Calculated properties

When Ba2GaAsP [Pmmn] is calculated with r2SCAN+rVV10, the hull distance is 94 meV atom⁻¹, the cohesive energy (E_coh) is 3.87 eV per atom, the density of states at the Fermi level is 0.36 per eV per atom, the bare electronic specific heat coefficient γ is 4.25 mJ/(mol K²) and the D_calc is 4.94 g/cm³. When Ba3LaTc2O9 [P6_3/mmc] is calculated with r2SCAN meta-GGA, the hull distance is 18 meV atom⁻¹, the cohesive energy (E_coh) is 5.87 eV per atom, the density of states at the Fermi level is 0.44 per eV per atom, the bare electronic specific heat coefficient γ is 15.5 mJ/(mol K²) and the D_calc is 6.35 g/cm³. When CsEuHgSe3 [Cmcm] is calculated with r2SCAN+rVV10, the hull distance is 22 meV atom⁻¹, the cohesive energy (E_coh) is 3.31 eV per atom, the density of states at the Fermi level is 0.48 per eV per atom, the bare electronic specific heat coefficient γ is 6.84 mJ/(mol K²), the D_calc is 6.27 g/cm³ and the formation energy with SOC is -1.325 eV per atom. We ran r2SCAN meta-GGA on NiPt5Cu6 [Immm] and found that its hull distance is 48 meV atom⁻¹, its cohesive energy (E_coh) is 4.82 eV per atom, its density of states at the Fermi level is 0.65 per eV per atom, its bare electronic specific heat coefficient γ is 18.2 mJ/(mol K²), its D_calc is 14.89 g/cm³ and its formation energy with SOC is -0.108 eV per atom. We ran r2SCAN meta-GGA on Mg2SnGeN4 [Pmn2_1] and found that its molar heat capacity at constant volume at 50 K is 14.4 J/(mol K), its molar heat capacity at constant volume at 100 K is 46.4 J/(mol K), its molar heat capacity at constant volume at 200 K is 104.0 J/(mol K), its molar heat capacity at constant volume at 298 K is 140.8 J/(mol K), its molar heat capacity at constant volume at 600 K is 180.8 J/(mol K) and its molar heat capacity at constant volume at 1000 K is 192.0 J/(mol K). When Ca2Rh5Si4 [Fmmm] is calculated with r2SCAN meta-GGA, the hull distance is 80 meV atom⁻¹, the cohesive energy (E_coh) is 5.49 eV per atom, the density of states at the Fermi level is 0.44 per eV per atom, the bare electronic specific heat coefficient γ is 11.6 mJ/(mol K²) and the D_calc is 6.27 g/cm³. We ran r2SCAN meta-GGA on strontium thiocyanate (Sr(SCN)2) [C2/c] and found that its phonon entropy at 50 K is 23.1 J/(mol K), its phonon entropy at 100 K is 66.5 J/(mol K), its phonon entropy at 200 K is 133.7 J/(mol K), its phonon entropy at 298 K is 182.0 J/(mol K), its phonon entropy at 600 K is 281.4 J/(mol K) and its phonon entropy at 1000 K is 361.2 J/(mol K). When Fe3PtP4 [Pm] is calculated with r2SCAN meta-GGA, the hull distance is 162 meV atom⁻¹, the cohesive energy (E_coh) is 4.52 eV per atom, the density of states at the Fermi level is 0.16 per eV per atom, the bare electronic specific heat coefficient γ is 2.96 mJ/(mol K²), the D_calc is 8.30 g/cm³ and the formation energy with SOC is -0.366 eV per atom. We ran PBEsol+DMFT on MoIrNiZn [I-4m2] (cell parameters taken from TaIrNiZn) and found that its γ_el is 14.356 mJ/(mol K²). When HfZrAl4 [F-43m] is calculated with r2SCAN meta-GGA, the hull distance is 5 meV atom⁻¹, the cohesive energy (E_coh) is 4.96 eV per atom, the density of states at the Fermi level is 0.20 per eV per atom, the bare electronic specific heat coefficient γ is 2.82 mJ/(mol K²), the D_calc is 6.03 g/cm³ and the formation energy with SOC is -0.555 eV per atom. When NaTl3Tc2O8 [C2/m] is calculated with r2SCAN meta-GGA, the hull distance is 16 meV atom⁻¹, the cohesive energy (E_coh) is 4.43 eV per atom, the density of states at the Fermi level is 0.13 per eV per atom, the bare electronic specific heat coefficient γ is 4.3 mJ/(mol K²), the D_calc is 6.47 g/cm³ and the formation energy with SOC is -1.352 eV per atom. When Ti11Co4Pt9 [P2/m] is calculated with r2SCAN meta-GGA, the hull distance is 18 meV atom⁻¹, the cohesive energy (E_coh) is 5.87 eV per atom, the density of states at the Fermi level is 0.59 per eV per atom, the bare electronic specific heat coefficient γ is 33.6 mJ/(mol K²), the D_calc is 11.99 g/cm³ and the formation energy with SOC is -0.799 eV per atom.